First-principles data

| Formula | Symmetry | Theory | Result |
|---|---|---|---|
| CsRbRuCl4Br2 | I-4m2 | DFT-PBEsol | unit cell dimension a 7.259 angstrom; cell length c 9.890 angstrom; mass density 3.957 g/cm3; average distance from each atom to its closest neighbor 2.634 angstrom |
| CoPdRhS4 | Imma | DFT-r2SCAN | bare intraband plasma frequency ħω_p 2.49 eV; smallest principal Drude plasma energy ħω_p 2.03 eV; lowest bulk plasmon energy 21.57 eV; solar absorptivity of the opaque material 54 %; luminous transmittance T_lum for a 10 nm thin film 28 %; hyperbolic bandwidth 0.00 eV |
| aluminum orthovanadate (AlVO4) | C2/m | DFT-r2SCAN | cell volume per atom 10.6 A^3/atom |
| LuZn3P3 | P63/mmc | DFT-r2SCAN | Vzz(Lu) 4.48 ×10²¹ V/m²; EFG asymmetry parameter η at the Lu site 0.00; Lu quadrupolar coupling magnitude 378 MHz; highest pure quadrupole resonance frequency of lutetium 81.0 MHz |